First-principles data

| Formula | Space group | Case | Theory | Remark | Result |
|---|---|---|---|---|---|
| U2N2Se | P-3m1 | - | HSE06 | - | calculated minimum direct band gap 1.13 eV |
| Ba₂AlGe₂ (barium aluminum germanide) | No. 72 | - | r2SCAN | - | barium electric field gradient (V_zz) -4.72 ×10²¹ V/m²; asymmetry parameter of the electric field gradient at Ba 0.76; magnitude of the Ba quadrupole coupling constant 26.9 MHz; highest pure quadrupole resonance frequency of barium 14.7 MHz; aluminum electric field gradient (V_zz) 0.97 ×10²¹ V/m²; asymmetry parameter of the electric field gradient at Al 0.32 |
| Nd₃CuGeS₇ | No. 173 | 600 K | r2SCAN | - | median mean free path (MFP) of heat-conducting phonons 25 nm; median speed of heat-carrying phonons 2.5 km/s; κ-weighted median phonon relaxation time 8.5 ps |
| ZrSnSe₂S₂ | No. 31 | - | r2SCAN+rVV10 shifted to the HSE06 gap | - | zero-frequency electronic refractive index 3.04; electronic dielectric constant 9.24; n at 589 nm 3.46; zero-frequency electronic birefringence Δn(0) 0.364; birefringence value (Δn) at λ = 589 nm 0.795; photon energy at which the direct absorption coefficient reaches 1 μm⁻¹ 1.42 eV |
| YRhIn5 | P4/mmm | - | r2SCAN | - | mean atoms-in-molecules (AIM) basin volume for Y 16.9 Å^3; mean atoms-in-molecules (AIM) basin volume for Rh 21.4 Å^3; mean atoms-in-molecules (AIM) basin volume for In 24.3 Å^3 |
| ScCo2NiB | P4/mmm | - | r2SCAN | - | 3d-projected local density of states at the Fermi level per eV per scandium atom 0.049; 3d-projected local density of states at the Fermi level per eV per cobalt atom 0.21; 3d-projected local density of states at the Fermi level per eV per nickel atom 0.078; 2p-projected local density of states at the Fermi level per eV per boron atom 0.041 |
| monolayer WSeS stacked on monolayer SnS₂ | - | - | r2SCAN+rVV10 with HSE06 band edges | this method failed a lab check: barrier for holes | valence-band edge of the bottom layer above that of the top layer -1.46 eV |
| NbOCl₃ | No. 113 | 300 K | r2SCAN+rVV10 | - | lattice thermal conductivity 1.9 W/m·K; κ_L (isotopically pure) 1.9 W/m·K; phonon thermal conductivity κ_ph in grains of size 100 nm 1.7 W/m·K; phonon thermal diffusivity D_ph 1.2 mm²/s; C_V per unit volume 1.58 MJ/(m³ K); heat-capacity-weighted anharmonic linewidth-to-frequency ratio in percent 3.7 |
| KSc2F7 | Cmmm | self-trapped hole | r2SCAN | - | polaron binding energy 1.97 eV; E_t − E_v 4.61 eV; lattice distortion energy 2.64 eV |
| Ba₃Cr₂O₈ (barium chromium oxide) | No. 5 | - | r2SCAN+U | - | bulk elastic modulus 79 GPa |
| wolframite-type MnMoO₄ | - | biaxial ε_∥ = -2.25%, (001) plane | SCAN | - | maximum atom-resolved spin moment 4.340 μB |
| Be₂GeSiP₄ | No. 82 | 600 K | r2SCAN | - | κ_L along a 34 W/m·K; κ_L,b 34 W/m·K; lattice thermal conductivity along [001] 32 W/m·K |
| cubic V₃Sn(100)/anti-Ruddlesden–Popper Ca₄Bi₂O(001) | - | - | r2SCAN+rVV10 | this method failed a lab check: work of separation | ideal work of separation (W_sep) 1.73 J/m² |
| Ni-Au compound NiAu | - | (001) thin film, ~14 Å thick, outermost Au replaced by Cu | PBEsol+DMFT | - | largest paramagnetic-state d-shell local moment at long times 0.360 μB; maximum instantaneous local moment of a d shell 1.017 μB; effective mass enhancement 2.299 |
| Rb2K3TlBr6 | C2/m | - | HSE06 | - | calculated minimum direct band gap 4.81 eV; calculated fundamental gap including spin–orbit effects 4.48 eV; calculated direct band gap with SOC 4.48 eV |
| AlGa₃CO₄ | No. 9 | - | r2SCAN | - | mean electronic dielectric constant ε_∞ 3.604; isotropically averaged refractive index n(λ → ∞) 1.898 |